When AlMo$_4$Se$_8$ (F-43m, no. 216) is calculated with r2SCAN, the calculated VBM–CBM gap is 0.29 eV.
We ran PBEsol on Ni$_8$N (Fm-3m, no. 225) and found that its current-weighted MFP at 300 K is 4.8 nm and its transport spin polarization P (majority minus minority) is 7 %.
When C4H20N4O6P2Zn (P21/c) is calculated with r²SCAN+rVV10, the elastic constant C$_{46}$ is 0.4 GPa.
We ran r2SCAN on Rb$_2$BaSnO$_4$ (I-4, no. 82) and found that its mean Bader effective charge Q$_B$ of Rb is 0.84 e, its mean Bader effective charge Q$_B$ of Ba is 1.54 e, its mean Bader effective charge Q$_B$ of Sn is 2.28 e and its mean Bader effective charge Q$_B$ of O is -1.38 e.
We ran HSE06 with spin-orbit coupling where it matters, over all directions on ZnGaON (R3m, no. 160) and found that its m$_e$* is 0.22 m_e.
When TaTcS4 (Pm) is calculated with r²SCAN+rVV10, the EFG V$_{zz}$ (Ta) is -21.4 ×10²¹ V/m², the electric field gradient asymmetry η at the tantalum nucleus is 0.43, the magnitude of C$_Q$(Ta) is 1644 MHz, the highest ν$_{NQR}$(Ta) is 346 MHz, the EFG V$_{zz}$ (Tc) is 11.2 ×10²¹ V/m² and the electric field gradient asymmetry η at the technetium nucleus is 0.07.
When Ga8O5(BO4)(BO3)3 (Cm) is calculated with r2SCAN, the Bader volume averaged over Ga sites is 7.5 Å3, the Bader volume averaged over B sites is 1.6 Å3 and the Bader volume averaged over O sites is 14.4 Å3.
When C10H12FNO3 (P21) is calculated with r²SCAN+rVV10, the energy offset between the first and second valence bands is 0.00 eV.
When CaAc2RhO6 (P21/c) is calculated with r2SCAN, the spontaneous magnetization is 0.082 T.
When a neutral chromium vacancy in Cs$_2$NaCrF$_6$ (Fm-3m, no. 225) (40-atom cell) is calculated with r2SCAN, the avg. 1NN radial relaxation around the defect (+ outward, − inward) is 0.373 Å and the maximum host-atom displacement is 0.373 Å.
When Pr vacancy in PrHo3S6 (P21/m) is calculated with HSE06 (remark: 4f levels left out), the trap level E$_t$ − E$_v$ (-/+) is 0.68 eV, the trap depth E$_c$ − E$_t$ (-/+) is 1.11 eV, the trap level E$_t$ − E$_v$ (3-/-) is 1.05 eV and the trap depth E$_c$ − E$_t$ (3-/-) is 0.74 eV.
We ran r2SCAN on Sr$_2$CaMg$_5$ (I4/mmm, no. 139) and found that its Ca–Mg nearest-neighbor distance is 3.28 Å, its distance between nearest magnesium atoms is 3.28 Å and its Sr–Mg nearest-neighbor distance is 3.56 Å.
When AgCu$_2$NbSe$_4$ (P-42m, no. 111) is calculated with HSE06, the calculated VBM–CBM gap is 2.02 eV.
When DyCoIn$_5$ (P4/mmm, no. 123) is calculated with r2SCAN, the modulus of rigidity is 41.8 GPa, the elastic modulus is 106 GPa, the Poisson ratio (ν) is 0.27, the density is 8.63 g cm⁻³, the modulus of hydrostatic compression is 77.8 GPa and the universal anisotropy index A^U is 0.06.
We ran PET-OMAD-S (machine-learned potential) on Pt2CuAl (Cmmm) and found that its Debye temperature (elastic) is 321.2 K.
When the rhombohedral RbTbS$_2$ (0001)/cubic NaH (100) heterojunction is calculated with r²SCAN+rVV10 with HSE06 band edges (remark: 4f levels left out), the barrier height for holes going from RbTbS$_2$ to NaH is 2.25 eV and the barrier height for electrons going from NaH to RbTbS$_2$ is 0.482 eV.